First-principles data

SeSn<sub>2</sub>Te (space group P2<sub>1</sub>/m) was studied in r²SCAN+rVV10, where its net magnetic moment equals 0.00 μB per formula unit.

Within r²SCAN+rVV10, Eu<sub>2</sub>GeI<sub>6</sub> (space group P-31m) is found to have a magnetic moment of 14.00 μB per formula unit.

Hf<sub>3</sub>N<sub>12</sub>Sc<sub>8</sub>Ta (space group P6<sub>3</sub>/mmc) was studied in r²SCAN, where its total spin moment per formula unit equals 0.00 μB.

Within r²SCAN, Sc2CdN (space group Cmcm) is found to have a net magnetic moment per f.u. of 0.00 μ_B.

Within r²SCAN, Co<sub>8</sub>Fe<sub>4</sub>GaSi<sub>3</sub> (space group R-3m) is found to have a total spin moment of 23.00 μB/formula unit.

Within r²SCAN, Cu<sub>2</sub>La<sub>3</sub>Pd<sub>3</sub> (space group P-62m) is found to have a net magnetic moment per f.u. of 0.00 μ_B.

Within r²SCAN+U, F<sub>6</sub>NiRh (space group R-3) is found to have a magnetic moment of 3.00 μB/formula unit.

Within PBE0, MgMnTe<sub>2</sub> (space group P3m1) (remark: not the ground state) is found to have a net magnetic moment per f.u. of 5.0 μ_B.

LiTaN2 (space group R-3m) was studied in r²SCAN, where its net magnetic moment per f.u. equals 0.00 μ_B.

Mo<sub>2</sub>O<sub>11</sub>Ta<sub>2</sub> (space group R-3m) was studied in r²SCAN, where its total spin moment equals 0.00 μB per formula unit.

AlCo<sub>2</sub>Rh (space group P4/mmm) was studied in PBEsol (remark: another spin order may be lower), where its total spin moment per formula unit equals 3.41 μB.

Within r²SCAN, LaPd<sub>4</sub>Y (space group F-43m) is found to have a magnetic moment of 0.00 μB per formula unit.

Ni13Pt11 (space group I4/mmm) was studied in r²SCAN, where its net magnetic moment per f.u. equals 15.92 μ_B.

Al<sub>4</sub>As<sub>4</sub>CoSe (space group R3m) was studied in TASK (remark: another spin order may be lower), where its magnetic moment equals 2.99 μB per formula unit.

Within r²SCAN, Al<sub>4</sub>OsRe<sub>4</sub> (space group I4/mmm) is found to have a magnetic moment of 0.00 μB/formula unit.

Within HSE06, LuO<sub>4</sub>W (space group P2/c) is found to have a total spin moment per formula unit of 0.00 μB.